Calculated properties

1. RbPHSe₃ (C2/m, #12): r²SCAN+rVV10 energy above the convex hull 2 meV atom⁻¹, cohesive energy E_c 3.01 eV per atom, density ρ 3.77 g/cm³
2. Ni₂Mn₃VP₆O₂₄ (P1, #1): r²SCAN+U energy above the convex hull 54 meV atom⁻¹, density ρ 3.56 g/cm³
3. MgPa₂S₅ (magnesium protactinium sulfide) (Pbam, #55): r2SCAN energy above the convex hull 52 meV atom⁻¹, cohesive energy E_c 5.47 eV per atom, density ρ 6.56 g/cm³, spin-orbit-corrected formation energy per atom -1.817 eV per atom
4. YInS3 (Ama2): r²SCAN+rVV10 energy above the convex hull 71 meV atom⁻¹, cohesive energy E_c 4.78 eV per atom, density ρ 3.67 g/cm³
5. Sr₃InP₃ (strontium indium phosphide) (Pnma, #62): r²SCAN+rVV10 energy above the convex hull 0.0 meV atom⁻¹, cohesive energy E_c 3.90 eV per atom, density ρ 4.08 g/cm³; vs lab value: density = 4.06 g/cm³ (orthorhombic, X-ray density)
6. Ni₃P₃O₁₁ (P2₁/c, #14): r²SCAN+U energy above the convex hull 69 meV atom⁻¹, density ρ 3.78 g/cm³
7. Tl₂US₃ (thallium uranium sulfide) (P2₁/m, #11): r²SCAN+rVV10 energy above the convex hull 15 meV atom⁻¹, cohesive energy E_c 4.46 eV per atom, density ρ 7.38 g/cm³, spin-orbit-corrected formation energy per atom -1.091 eV per atom
8. intermetallic RbKAgBi (Amm2, #38): r²SCAN+rVV10 energy above the convex hull 5 meV atom⁻¹, cohesive energy E_c 2.25 eV per atom, density ρ 4.99 g/cm³, spin-orbit-corrected formation energy per atom -0.375 eV per atom
9. Cs6MnTe4 (P63mc): r²SCAN+rVV10 energy above the convex hull 0.0 meV atom⁻¹, cohesive energy E_c 2.84 eV per atom, density ρ 4.24 g/cm³, spin-orbit-corrected formation energy per atom -1.191 eV per atom
10. intermetallic SrCaMgBi₂ (Cmc2₁, #36): r²SCAN+rVV10 energy above the convex hull 0.0 meV atom⁻¹, cohesive energy E_c 3.18 eV per atom, density ρ 5.81 g/cm³, spin-orbit-corrected formation energy per atom -0.938 eV per atom
11. ZnBeS₂ (zinc beryllium sulfide) (Pmn2₁, #31): r2SCAN energy above the convex hull 25 meV atom⁻¹, cohesive energy E_c 3.87 eV per atom, density ρ 3.41 g/cm³
12. CsGaThS₄ (cesium gallium thorium sulfide) (P2₁/m, #11): r²SCAN+rVV10 energy above the convex hull 43 meV atom⁻¹, cohesive energy E_c 4.90 eV per atom, density ρ 4.83 g/cm³, spin-orbit-corrected formation energy per atom -1.688 eV per atom
13. ZnVMoO₄ (zinc vanadium molybdenum oxide) (C2/c, #15): r²SCAN+U energy above the convex hull 7 meV atom⁻¹, density ρ 5.79 g/cm³
14. C₆H₈BrN₃O₂ (P2₁/c, #14): r²SCAN+rVV10 energy above the convex hull 410 meV atom⁻¹, cohesive energy E_c 4.44 eV per atom, density ρ 1.98 g/cm³
15. Ag2CuPt2O6 (C2/m): r²SCAN+U energy above the convex hull 12 meV atom⁻¹, density ρ 8.25 g/cm³, spin-orbit-corrected formation energy per atom -0.612 eV per atom
16. ytterbium iron garnet (Fe₅Yb₃O₁₂): r²SCAN+U energy above the convex hull 0.0 meV atom⁻¹, density ρ 7.08 g/cm³, spin-orbit-corrected formation energy per atom -2.429 eV per atom; vs lab value: density = 7.07 g/cm³ (garnet, X-ray density)
17. BaZn2(SeO3)2Cl2 (R-3m): r2SCAN energy above the convex hull 0.0 meV atom⁻¹, cohesive energy E_c 3.89 eV per atom, density ρ 4.55 g/cm³
18. LiFe3Cl8 (C2/m): r²SCAN+U+rVV10 energy above the convex hull 0.0 meV atom⁻¹, density ρ 2.98 g/cm³
19. Ba₂H₂Se (P-3m1, #164): r²SCAN+rVV10 energy above the convex hull 40 meV atom⁻¹, cohesive energy E_c 3.68 eV per atom, density ρ 4.37 g/cm³
20. AuO₂F (C222₁, #20): r²SCAN+rVV10 energy above the convex hull 145 meV atom⁻¹, cohesive energy E_c 2.96 eV per atom, density ρ 7.65 g/cm³, spin-orbit-corrected formation energy per atom -0.367 eV per atom
21. Na₃PO₄ (trisodium phosphate) (Pmn2₁, #31): r2SCAN energy above the convex hull 13 meV atom⁻¹, cohesive energy E_c 4.60 eV per atom, density ρ 2.51 g/cm³; vs lab value: Na3PO4 (P-421c): cohesive energy = 4.6 eV per atom (enthalpy of atomisation at 298.15 K)
22. K₄CeSm₃S₈ (potassium cerium samarium sulfide) (R-3m, #166): r²SCAN+rVV10 energy above the convex hull 1 meV atom⁻¹, density ρ 3.87 g/cm³, total magnetization excluding the 4f moments of samarium 1 μB per formula unit
23. AcCs₃Sb₂Te₆ (C2/m, #12): r²SCAN+rVV10 energy above the convex hull 31 meV atom⁻¹, cohesive energy E_c 3.22 eV per atom, density ρ 5.49 g/cm³, spin-orbit-corrected formation energy per atom -0.982 eV per atom
24. HgTeO3 (P-1): r2SCAN energy above the convex hull 12 meV atom⁻¹, cohesive energy E_c 3.08 eV per atom, density ρ 7.86 g/cm³, spin-orbit-corrected formation energy per atom -0.810 eV per atom; vs lab value: HgTeO3 (phase not stated): density = 7.66 g/cm³, formation enthalpy = -441.62 kJ/mol